Calculated properties

## alpha-Al2O3 [R-3c], Y on Al's site next to a vacancy of Al
hybrid DFT (HSE06) results
remark: Y_Al–v_Al(+1) can rearrange into a lower defect; the host may rearrange around Y_Al–v_Al(+1); Y_Al–v_Al can rearrange into a lower defect; another spin is within 0.1 eV
defect magnetic moment μ in the q = +1 state: 2 μ_B

## La$_{5}$Ag$_{3}$ [No. 193]
DFT (r2SCAN) results
La 5d partial density of states at the Fermi level per eV per La atom: 1.34
La 4f partial density of states at the Fermi level per eV per La atom: 0.14
Ag 4d partial density of states at the Fermi level per eV per Ag atom: 0.071

## Ag$_{5}$Al$_{4}$ [No. 71], +1.2% equibiaxial strain in (010)
rMS-RPBEl results
density of electronic states g(E) within roughly 0.2 eV on either side of the Fermi level: 0.350 states/eV per atom

## Ca$_{3}$Cd$_{2}$Cu$_{2}$As$_{4}$ [No. 164]
DFT (r2SCAN) results
lowest optical phonon frequency at Γ (imaginary shown as negative): 48.89 1/cm

## HfO$_{2}$–WO$_{3}$ glass (78 mol% HfO$_{2}$, 22 mol% WO$_{3}$)
r2SCAN+rVV10 results
remark: a learned potential made the glass
Cahill–Pohl κ$_{min}$ at 300 K: 0.79 W m⁻¹ K⁻¹
Cahill–Pohl κ$_{min}$ in the high-temperature limit: 0.85 W m⁻¹ K⁻¹
longitudinal sound velocity: 4.19 km/s
transverse sound velocity: 2.22 km/s

## SrPb$_{2}$Hf$_{3}$O$_{9}$ [No. 65]
DFT-PBEsol results
average electron effective mass: 0.55 m0

## ScRhIn$_{2}$ [No. 139]
DFT (r2SCAN) results
interband ε$_{2}$ at 0.5 eV: 88
interband ε$_{2}$ at 0.75 eV: 60
interband ε$_{2}$ at 1 eV: 35
interband ε$_{2}$ at 1.25 eV: 35
interband ε$_{2}$ at 1.5 eV: 34
interband ε$_{2}$ at 2 eV: 25

## KBaPaO$_{4}$ [No. 107]
DFT (r2SCAN) results
energy offset between the first and second valence bands: 0.19 eV

## Sr$_{2}$ZnSe$_{2}$F$_{2}$ [No. 115], at the lattice parameters of Sr$_{2}$ZnTe$_{2}$F$_{2}$
hybrid DFT (HSE06) results
lowest optical phonon frequency at Γ (imaginary shown as negative): 38.42 1/cm

## ZrVS$_{4}$ [No. 12]
r2SCAN+rVV10 results
unscreened free-electron (Drude) plasma energy: 1.63 eV
lowest principal unscreened plasma frequency: 0.47 eV
lowest plasmon energy ħω_pl: 8.14 eV
solar absorptivity of the opaque material: 66 %
visible transmittance T$_{vis}$ at a film thickness of 10 nm: 40 %
hyperbolic bandwidth: 0.04 eV

## Fe$_{3}$Ir$_{3}$Co$_{8}$ [No. 65]
r2SCAN+rVV10 results
density of electronic states g(E) within roughly 0.4 eV on either side of the Fermi level: 0.734 states/eV per atom
spin polarization around the Fermi energy: -46.80 %
highest spin moment of any atom: 3.123 μ_B

## Gd$_{3}$Y$_{13}$O$_{24}$ (21$\bar{1}$) [No. 5], terminated by 3 O, with 3 O, 3 O, 3 O and Gd$_{2}$Y$_{4}$ beneath, from the bulk band edges
DFT (r2SCAN) results
surface ionization energy: 6.00 eV

## La$_{2}$ZnSn [No. 11]
DFT (r2SCAN) results
largest on-site spin moment (sphere-integrated): 0.24 μ_B

## 4H-ZnS (21$\bar{3}$0), terminated by a half layer of Zn$_{2}$S$_{2}$, with ZnS beneath, from the bulk band edges
DFT (r2SCAN) results
surface ionization energy: 6.30 eV
lab value: ZnS (phase not stated): surface ionisation energy 7.5 eV

## orthorhombic Sr$_{3}$As$_{4}$(010)/orthorhombic CsPbBr$_{3}$(010) heterojunction
r2SCAN+rVV10 with HSE06 band edges results
VBM of Sr$_{3}$As$_{4}$ relative to CsPbBr$_{3}$: 0.755 eV
CBM of Sr$_{3}$As$_{4}$ relative to CsPbBr$_{3}$: 0.219 eV

## NaBiSe$_{2}$ [No. 166]
AFQMC on cohesion (against r2SCAN+rVV10) results
change in cohesive energy on going from DFT to auxiliary-field QMC: -0.09 eV per atom